DFT results

## ReH7C2O5 (P-1)
r2SCAN+rVV10 results
n(Re 5d) per atom summed over filled states: 3.9
occupied Re 5d band center relative to the valence band maximum: -4.26 eV
n(H 1s) per atom summed over filled states: 0.7
occupied H 1s band center relative to the valence band maximum: -5.05 eV
n(C 2p) per atom summed over filled states: 3.0
occupied C 2p band center relative to the valence band maximum: -3.87 eV

## In$_2$Ir$_2$RuSnY$_3$ (Amm2)
r2SCAN results
n(Y 4d) per atom summed over filled states: 2.0
occupied Y 4d band center relative to the Fermi level: -2.58 eV
n(Ru 4d) per atom summed over filled states: 7.6
occupied Ru 4d band center relative to the Fermi level: -1.74 eV
n(Ir 5d) per atom summed over filled states: 8.2
occupied Ir 5d band center relative to the Fermi level: -2.35 eV

## NiO$_6$RuTe (P-31c)
r2SCAN+U results
n(Te 5p) per atom summed over filled states: 1.3
occupied Te 5p band center relative to the Fermi level: -7.33 eV
n(O 2p) per atom summed over filled states: 4.9
occupied O 2p band center relative to the Fermi level: -4.61 eV

## KAg2AsO4 (I-42m)
r2SCAN results
n(As 4p) per atom summed over filled states: 1.2
occupied As 4p band center relative to the valence band maximum: -6.01 eV
n(O 2p) per atom summed over filled states: 5.0
occupied O 2p band center relative to the valence band maximum: -3.88 eV

## GeNi$_8$Si$_2$ (Immm)
r2SCAN results
n(Si 3p) per atom summed over filled states: 3.2
occupied Si 3p band center relative to the Fermi level: -4.82 eV

## CuIn$_2$Mn$_2$Pd$_3$ (R3m)
r2SCAN results
n(In 5s) per atom summed over filled states: 1.2
occupied In 5s band center relative to the Fermi level: -6.48 eV
n(In 5p) per atom summed over filled states: 2.6
occupied In 5p band center relative to the Fermi level: -3.37 eV

## NdIrGe (Pnma)
r2SCAN results
n(Nd 5d) per atom summed over filled states: 2.2
occupied Nd 5d band center relative to the Fermi level: -2.66 eV
n(Ir 5d) per atom summed over filled states: 8.1
occupied Ir 5d band center relative to the Fermi level: -2.61 eV
n(Ge 4s) per atom summed over filled states: 1.4
occupied Ge 4s band center relative to the Fermi level: -9.12 eV

## O$_8$Sr$_6$U (Fm-3m)
r2SCAN+U results
n(U 6d) per atom summed over filled states: 1.6
occupied U 6d band center relative to the valence band maximum: -4.98 eV
n(U 5f) per atom summed over filled states: 2.8
occupied U 5f band center relative to the valence band maximum: -1.43 eV
n(O 2p) per atom summed over filled states: 5.2
occupied O 2p band center relative to the valence band maximum: -4.13 eV

## Ga$_2$IrSc (P2$_1$/m)
r2SCAN results
n(Sc 3d) per atom summed over filled states: 1.7
occupied Sc 3d band center relative to the Fermi level: -2.22 eV
n(Ir 5d) per atom summed over filled states: 8.1
occupied Ir 5d band center relative to the Fermi level: -2.83 eV
n(Ga 4s) per atom summed over filled states: 1.1
occupied Ga 4s band center relative to the Fermi level: -7.04 eV

## MoPt$_2$V (P4/mmm)
r2SCAN results
n(V 3d) per atom summed over filled states: 3.9
occupied V 3d band center relative to the Fermi level: -1.87 eV
n(Mo 4d) per atom summed over filled states: 5.3
occupied Mo 4d band center relative to the Fermi level: -2.73 eV
n(Pt 5d) per atom summed over filled states: 8.8
occupied Pt 5d band center relative to the Fermi level: -4.34 eV

## Pt$_6$ScZn$_5$ (Cmmm)
r2SCAN results
n(Sc 3d) per atom summed over filled states: 1.9
occupied Sc 3d band center relative to the Fermi level: -3.40 eV
n(Pt 5d) per atom summed over filled states: 9.2
occupied Pt 5d band center relative to the Fermi level: -3.55 eV
n(Zn 3d) per atom summed over filled states: 10
occupied Zn 3d band center relative to the Fermi level: -7.49 eV

## Sc2Mg3Ag2 (C2/m)
r2SCAN results
n(Sc 3d) per atom summed over filled states: 1.9
occupied Sc 3d band center relative to the Fermi level: -1.35 eV
n(Ag 4d) per atom summed over filled states: 9.8
occupied Ag 4d band center relative to the Fermi level: -5.58 eV

## RbLiPb2I6 (R3)
r2SCAN+rVV10 results
n(Rb 4p) per atom summed over filled states: 6.0
occupied Rb 4p band center relative to the valence band maximum: -10.13 eV
n(Pb 6s) per atom summed over filled states: 2.0
occupied Pb 6s band center relative to the valence band maximum: -7.10 eV
n(Pb 6p) per atom summed over filled states: 1.6
n(I 5p) per atom summed over filled states: 5.4

## Cu$_3$IrLa$_2$ (Fmmm)
r2SCAN results
n(Cu 3d) per atom summed over filled states: 9.7
occupied Cu 3d band center relative to the Fermi level: -3.18 eV

## AlGeSrZn$_2$ (Imm2)
r2SCAN results
n(Ge 4p) per atom summed over filled states: 3.8
occupied Ge 4p band center relative to the Fermi level: -2.97 eV

## Mg$_4$Pd$_2$Rh (Cmmm)
r2SCAN results
n(Rh 4d) per atom summed over filled states: 9.0
occupied Rh 4d band center relative to the Fermi level: -1.80 eV
n(Pd 4d) per atom summed over filled states: 9.7
occupied Pd 4d band center relative to the Fermi level: -3.33 eV

## Ag$_3$KS$_4$Ti (P-43m)
r2SCAN+rVV10 results
n(K 3p) per atom summed over filled states: 6.0
occupied K 3p band center relative to the valence band maximum: -13.66 eV
n(Ag 4d) per atom summed over filled states: 9.8
occupied Ag 4d band center relative to the valence band maximum: -3.55 eV
n(Ti 3d) per atom summed over filled states: 2.8
occupied Ti 3d band center relative to the valence band maximum: -2.84 eV

## Ba$_3$In$_5$Pd$_6$ (Immm)
r2SCAN results
n(In 5p) per atom summed over filled states: 2.2
occupied In 5p band center relative to the Fermi level: -2.38 eV

## Ag$_2$Au$_9$In (P4/mmm)
r2SCAN results
n(In 5p) per atom summed over filled states: 2.4
occupied In 5p band center relative to the Fermi level: -4.43 eV

## LiRbTe$_3$Zr (P2$_1$/m)
r2SCAN+rVV10 results
n(Rb 4p) per atom summed over filled states: 6.0
occupied Rb 4p band center relative to the valence band maximum: -11.38 eV
n(Zr 4d) per atom summed over filled states: 2.7
n(Te 5s) per atom summed over filled states: 1.8
occupied Te 5s band center relative to the valence band maximum: -10.48 eV
n(Te 5p) per atom summed over filled states: 4.8

## CaLa$_2$N$_4$Np (Fmm2)
r2SCAN results
n(Np 5f) per atom summed over filled states: 3.8
occupied Np 5f band center relative to the valence band maximum: -1.03 eV
n(N 2p) per atom summed over filled states: 4.0
occupied N 2p band center relative to the valence band maximum: -2.48 eV

## KTl2UCl6 (C2/m)
r2SCAN+U results
n(K 3p) per atom summed over filled states: 6.0
occupied K 3p band center relative to the valence band maximum: -14.14 eV
n(Tl 6s) per atom summed over filled states: 2.0
occupied Tl 6s band center relative to the valence band maximum: -5.63 eV
n(Tl 6p) per atom summed over filled states: 0.6
n(U 6d) per atom summed over filled states: 1.6

## Co2FeSnO6 (R3)
r2SCAN+U results
n(Co 3d) per atom summed over filled states: 7.1
occupied Co 3d band center relative to the valence band maximum: -2.54 eV
n(Fe 3d) per atom summed over filled states: 5.6
occupied Fe 3d band center relative to the valence band maximum: -6.01 eV
n(Sn 5s) per atom summed over filled states: 0.6
occupied Sn 5s band center relative to the valence band maximum: -6.97 eV

## RhScSn$_2$ (Cmcm)
r2SCAN results
n(Sn 5p) per atom summed over filled states: 2.8
occupied Sn 5p band center relative to the Fermi level: -3.69 eV